DFT results

monoclinic TlLuW2O8 (C2/c, No. 15) by DFT-r2SCAN → mass density 9.27 g/cm³, energy relative to the most stable decomposition products -34 meV per atom, E_coh 6.33 eV per atom
tetragonal VCu2Zn3 (P4/mmm, No. 123) by DFT-r2SCAN → colour parameter L* 83, CIELAB a* (+ red, − green) -1, CIELAB b* (+ yellow, − blue) 3, CIELAB chroma C* 3
CaScSi3O8(OH) (P-1) by DFT-HSE06 → electronic contribution to the dielectric constant 2.77, refractive index (RI) 1.66, refractive index anisotropy (Δn) 0.042, below-gap reflectance 0.062, electronic dipole polarizability 15.3 Å³ per formula unit
Ca5Pt2Sb (I4/mcm) by DFT-r2SCAN → interband ε2 at 3 eV 9.1, interband ε2 at 5 eV 5.2